With r2SCAN + spin-orbit coupling, we obtain for electron carriers in bismuth sulfide (R-3m) (remark: The undoped crystal's own electrons and holes change the coefficient by 10 μV/K or more up to 10¹⁸ per cm³ at 600 K and up to 10¹⁹ at 900 K, and the second set's often at heavier doping and lower temperature too. Those values hang on the gap, and on giving electrons and holes the same relaxation time. r2SCAN usually makes a gap too narrow. HSE06 gives these bands a gap of 0.61 eV) a Seebeck coefficient at 900 K (doping 1e+18 per cm³) of -110 μV/K, a Seebeck coefficient at 900 K (doping 1e+19 per cm³) of -208 μV/K and a Seebeck coefficient at 900 K (doping 1e+20 per cm³) of -139 μV/K.

Calculations on cubic BaO(100) on top of cubic InP(100) with r2SCAN+rVV10 with HSE06 band edges yield a valence offset (film less substrate) of -1.05 eV and a conduction offset (film less substrate) of 0.795 eV.

Calculations on Zn6SSe5 (P3m1) with GGA-PBEsol yield a lowest optical phonon at the zone centre (negative if imaginary) of 32.64 cm⁻¹, a mean electronic relative permittivity of 7.047, a mean lattice thermal conductivity at 300 K of 13.50 W/(m K), a lattice thermal conductivity across the c axis at 300 K of 14.40 W/(m K), a mean lattice thermal conductivity at 300 K with a single isotope of each element of 14.03 W/(m K) and a long-wavelength refractive index (mean over directions) of 2.655.

Calculations on La2Ir3CuP4 (P-4m2) with r²SCAN (remark: metallic, and in good metals electrons carry most of the heat) yield a bulk over shear modulus of 2.37, a longitudinal sound speed of 5.01 km/s, a transverse sound speed of 2.60 km/s, a mean sound speed of 2.91 km/s, a Debye temperature of 336 K and a minimum lattice thermal conductivity of 0.86 W/(m K).